Simulation summary

Compound & Space group & Theory & Bulk modulus K [GPa] \\
\hline
francium chromium sulfide FrCrS$_2$ & R$\bar{3}$m & hybrid DFT (HSE06) & 56 \\
intermetallic La$_2$PdAu$_2$ & C2/m & DFT (r2SCAN) & 64 \\
intermetallic Ta$_3$Sc$_2$Zn & P4/mmm & hybrid DFT (HSE06) & 124 \\
ZnNiSnO4 & Imma & r²SCAN+U & 169 \\